Calculated properties

compound	space group	case	functional	result
HfNi4P2	P42/mnm	(001) surface, 8.8 Å film	DFT (PBEsol)	surface energy γ 2.28 J/m^2
CsKCl2	R-3m	-	r2SCAN+rVV10	electron density-of-states effective mass 0.43 m0; conduction band effective density of states Nc at 300 K 7.2e+18 cm⁻³; splitting between the lowest and second-lowest conduction bands 1.50 eV; hole eff. mass 4.4 m0; hole DOS mass mdh 7.4 m0; effective density of states at the valence band edge at 300 K 5e+20 cm⁻³
(2 1 1) Dy4Sb3 surface	No. 220	slab: large	r2SCAN meta-GGA	hydrogen adsorption energy calculated with the r²SCAN functional -1.132 eV
ZnRh8Y3	No. 160	-	r2SCAN meta-GGA	formation enthalpy -0.60 eV/atom
C10H12Br4CoN2	P-1	-	r2SCAN+rVV10	V/N 13.3 Å³/atom
Zn2TiO4	P4322	holes	r2SCAN+SOC	Seebeck coefficient α for a doping density of 1e+18/cm³ at 900 K 826 μV K⁻¹; Seebeck coefficient α for a doping density of 1e+19/cm³ at 900 K 628 μV K⁻¹; Seebeck coefficient α for a doping density of 1e+20/cm³ at 900 K 430 μV K⁻¹; Seebeck coefficient α for a doping density of 1e+21/cm³ at 900 K 232 μV K⁻¹
BaSr2CaPt	P4/mmm	-	DFT (PBEsol)	DOS near EF (about ±0.2 eV) 0.709 states/eV per atom; G_Hill 13.30 GPa; E_VRH 33.91 GPa; C11 51.25 GPa; C12 11.05 GPa; C13 13.31 GPa
Ru2O5	No. 15	-	r2SCAN meta-GGA	net magnetic moment μ 0.00 μB per atom
Ge2TeSe	R3m	interstitial H	r2SCAN+rVV10 with HSE06 band edges	(0/1−) thermodynamic transition level above the valence band edge 0.01 eV; (0/1−) thermodynamic transition level below the conduction band edge 0.44 eV
Pb2Ta	No. 70	-	PET-OMAD-S (machine-learned potential)	lowest optical phonon frequency at Γ (imaginary shown as negative) 43.65 cm⁻¹
Al3Ir2	No. 164	-	r2SCAN+rVV10	V/N 15.4 Å³/atom
Y5Sn13	Immm	-	r2SCAN meta-GGA	DOS at EF with SOC 0.36 per eV per atom
GeSi2O6	No. 15	conduction electrons	r2SCAN+SOC	Seebeck coefficient α for a doping density of 1e+18/cm³ at 600 K -508 μV K⁻¹; Seebeck coefficient α for a doping density of 1e+19/cm³ at 600 K -312 μV K⁻¹; Seebeck coefficient α for a doping density of 1e+20/cm³ at 600 K -135 μV K⁻¹
Ca5Sr7Ba	No. 44	-	r2SCAN meta-GGA	Ba-5d N(EF) per eV per Ba atom 0.70; Sr-4d N(EF) per eV per Sr atom 0.87; Ca-3d N(EF) per eV per Ca atom 0.56
LaTa(PO4)2(SO4)	Cc	-	r2SCAN meta-GGA	shortest S–O distance 1.45 Å; shortest P–O distance 1.49 Å; shortest Ta–O distance 1.91 Å; shortest La–O distance 2.30 Å
Ga3Au5Ba2	No. 115	-	r2SCAN meta-GGA	shortest Au–Ga distance 2.54 Å; Ga–Ga nearest-neighbor distance 2.65 Å; Au–Au nearest-neighbor distance 2.84 Å; shortest Ba–Au distance 3.39 Å
PaTl4Se4	No. 12	-	r2SCAN+rVV10	m*h,b 24 m0
CuMnZr6	No. 139	-	r2SCAN meta-GGA	hyperbolic bandwidth 0.00 eV; avg. Im ε_inter for λ from 800 to 2500 nm 56
PtRhW2	No. 65	-	r2SCAN meta-GGA	imaginary dielectric function ε2 (interband only) at 0.5 eV 34; imaginary dielectric function ε2 (interband only) at 0.75 eV 35; imaginary dielectric function ε2 (interband only) at 1 eV 34; imaginary dielectric function ε2 (interband only) at 1.25 eV 36; imaginary dielectric function ε2 (interband only) at 1.5 eV 40; imaginary dielectric function ε2 (interband only) at 2 eV 35
CuPd14Hf	No. 123	-	r2SCAN meta-GGA	occupation n_5d per Hf atom 2.6; normalized first moment of the occupied Hf 5d projected density of states about EF -3.36 eV; occupation n_4d per Pd atom 9.3; normalized first moment of the occupied Pd 4d projected density of states about EF -2.58 eV; occupation n_3d per Cu atom 9.8; normalized first moment of the occupied Cu 3d projected density of states about EF -1.97 eV
ReCs2Cl4F2	No. 12	-	r2SCAN+rVV10 shifted to the HSE06 gap	long-wavelength refractive index 1.75; ε∞ 3.08; index of refraction at 589 nm 1.79; long-wavelength Δn 0.142; birefringence value (Δn) at λ = 589 nm 0.164; Abbe no. 29
InBi3S6	No. 160	-	r2SCAN and r2SCAN+rVV10	refractive index for light polarized perpendicular to the c axis 3.456; nc 2.735
Sr6Se5	C2/m	-	r2SCAN+rVV10	hull distance 43 meV/atom; crystal binding energy relative to isolated atoms 4.42 eV/atom; crystallographic density Dx 4.22 g cm⁻³
HfPTe	Immm	-	r2SCAN meta-GGA	second-order elastic constant C44 40.0 GPa; second-order elastic constant C55 95.4 GPa; second-order elastic constant C66 43.2 GPa